Computed values

B3LYP predicts that TiBr2 (space group P-3m1) (remark: it relaxed far from the starting structure) has a local spin moment on Ti of 1.64 μB.